Computed values

compound, symmetry, method, mean linear thermal expansion at 300 K by r2SCAN [10⁻⁶/K], mean linear thermal expansion from 300 to 1000 K by r2SCAN [10⁻⁶/K], mean Grüneisen parameter at 300 K by r2SCAN, thermal pressure coefficient at 300 K by r2SCAN [MPa/K]
MgNi, "Pm-3m, cubic", "r2SCAN, quasi-harmonic to first order", 15.1, 16.0, 1.53, 4.22
CaZr4As5, R-3m, "r2SCAN, quasi-harmonic to first order", 10.2, 10.7, 1.68, 3.10
CaPt3O6, "C2/m, monoclinic", "r2SCAN, quasi-harmonic to first order", 6.5, 7.8, 0.77, 1.67
ordered Mg0.8Cd0.2S, "I4/m, tetragonal", "r2SCAN, quasi-harmonic to first order", 15.9, 16.9, 1.80, 3.72